[r2SCAN] cubic manganese aluminum [Pm3̄m], +1.6% biaxial strain in the (110) plane, other dimensions held: magnetic moment per atom = 1.67 μB per atom
[r2SCAN] monoclinic Ag₂GeTeS₂ [Cc]: magnetic moment per atom = 0.00 μB per atom
[r²SCAN+U] Cu2SbF8 [C2/m]: magnetic moment per atom = 0.09 μB per atom
[r2SCAN] tetragonal Mn₅VTi₂B₂ [P4/mbm]: magnetic moment per atom = 0.67 μB per atom
[r2SCAN] monoclinic PaCr₂Tl₃S₆ [C2/m]: magnetic moment per atom = 0.00 μB per atom
[PBEsol] MnRuSi [Cm]: magnetic moment per atom = 0.00 μB per atom
[r2SCAN] tetragonal Al₃CuSb₂Te₂ [P4̄m2]: magnetic moment per atom = 0.00 μB per atom
[HSE06] tetragonal ZnNdSbO [P4/nmm] (remark: 4f moments left out): magnetic moment per atom = 0.00 μB per atom
[r²SCAN+U] monoclinic BaMo₂P₄O₁₄ [C2/c]: magnetic moment per atom = 0.14 μB per atom
[r²SCAN+rVV10] hexagonal Bi₃Ca₅ [P6₃/mcm] (remark: the magnetic order is undecided): magnetic moment per atom = 0.12 μB per atom
[r2SCAN] tetragonal VNb₇ [I4/mmm]: magnetic moment per atom = 0.00 μB per atom
[r²SCAN+rVV10] monoclinic CrCe₂Rb₃S₆ [C2/m]: magnetic moment per atom = 0.42 μB per atom
[r2SCAN] rhombohedral HfBeN₂ [R3̄m]: magnetic moment per atom = 0.00 μB per atom
[r2SCAN] Sc14HfNb [Amm2]: magnetic moment per atom = 0.36 μB per atom
[r2SCAN] hexagonal InMg₃Sr [P6₃mc]: magnetic moment per atom = 0.00 μB per atom
[r²SCAN+U] trigonal NaCrS₂O₈ [P3̄]: magnetic moment per atom = 0.25 μB per atom
[r2SCAN] monoclinic CoVSi [P2₁/m]: magnetic moment per atom = 0.00 μB per atom
[r2SCAN] trigonal Al₃B₁₉N₁₆ [P3̄m1]: magnetic moment per atom = 0.00 μB per atom
[r2SCAN] VGe2 [P6222], on the lattice of TiGe2 (remark: doubtful): magnetic moment per atom = 0.26 μB per atom
[r2SCAN] cubic TaP₂O₇ [Pa3̄]: magnetic moment per atom = 0.10 μB per atom
[r²SCAN+U] Ca12Co7ScO24 [C2]: magnetic moment per atom = 0.14 μB per atom
[r²SCAN+U] tetragonal VCrAsO₆ [P4₂nm]: magnetic moment per atom = 0.00 μB per atom
[r2SCAN] rhombohedral Mn₄V₃Ge [R3̄m] (remark: doubtful): magnetic moment per atom = 0.64 μB per atom
[r²SCAN+rVV10] tetragonal RuFeCa₂B₂ [P4̄m2]: magnetic moment per atom = 0.33 μB per atom